Simulation summary

r²SCAN+rVV10 with HSE06 band edges gives the point defect Se_{Zn} in magnesium zinc selenide MgZnSe2 [I-42d] (defect formation energy minimized over growth conditions) (remark: further charges may be stable) a formation energy at the VBM for charge state +2 of 0.65 eV, a formation energy at the VBM for charge state +1 of 0.97 eV, a formation energy at the VBM for charge state 0 of 1.75 eV, a formation energy at the VBM for charge state -1 of 3.79 eV and a formation energy at the VBM for charge state -2 of 5.83 eV.
r²SCAN+rVV10 gives the strontium lead telluride Sr2PbTe3 [Immm] a calculated minimum direct band gap with spin-orbit coupling of 1.63 eV.
vdW-DF gives V3Mo4 intermetallic [I4/mmm] a calculated E_gap of 0.0 eV.
r²SCAN+SOC gives Ni4Rh2Pt3 intermetallic [C2/m] a spin magnetization of 0.65 T.